Simulation summary

Formula, Space group, System, Theory, Result, lab value
Mg₄Se₃S, No. 160, -, r²SCAN+rVV10, vibrational entropy S_vib at T = 50 K 29.6 J/(mol K); vibrational entropy S_vib at T = 100 K 81.6 J/(mol K); vibrational entropy S_vib at T = 200 K 176.0 J/(mol K); vibrational entropy S_vib at T = 298 K 244.8 J/(mol K); vibrational entropy S_vib at T = 600 K 376.8 J/(mol K); vibrational entropy S_vib at T = 1000 K 476.8 J/(mol K), -
tetragonal silver gallium sulfide (AgGaS2), -, temperature: 300, "self-consistent phonons (a learned potential corrected by r²SCAN, on DFT's structure as the potential relaxed it when warm)", "F_vib(300 K, SCPH, r2SCAN-corrected MLIP) -21.4 meV/atom; S_vib (300 K, SCPH, r2SCAN-corrected MLIP) 136.0 J/(mol K); dynamical stabilization temperature (SCPH, r2SCAN-corrected potential) 0.0 K; anharmonicity score at 300 K for classical nuclei from SCPH with an r²SCAN-corrected ML potential 0.26", "standard entropy = 145.1 J/(mol K) (298 K, EMF)"
MgZn₄Ge, No. 216, -, r²SCAN, energy above hull (E_hull) 161 meV/atom; E_coh per atom 1.84 eV per atom; density of states at the Fermi level 0.42 per eV per atom; bare Sommerfeld coefficient 5.94 mJ/(mol K²); ρ_calc 6.09 g/cm3, -
Ce3Au2Sb3, P63/mmc, -, r²SCAN+rVV10, energy above hull (E_hull) 6 meV/atom; E_coh per atom 4.72 eV per atom; density of states at the Fermi level 0.29 per eV per atom; bare Sommerfeld coefficient 5.44 mJ/(mol K²); ρ_calc 8.78 g/cm3, -